We ran DFT (r2SCAN) on monoclinic Be3 Se1 Te3 Zn1 (Pm) and found that its mean Be-site bond distance (CN = 4) is 2.425 Å.